Simulation summary

r2SCAN predicts that tetragonal FeCo₅Ga₂ (I4/mmm, no. 139) has an atomic volume of 11.6 Å^3/atom.